formula	symmetry	system	theory	avg. phonon linewidth/frequency (300 K, BTE, ML potential) [%]
AgI	F-43m	temperature: 300	Boltzmann equation in PET-MAD, on a structure that the potential relaxed and DFT didn't	22.95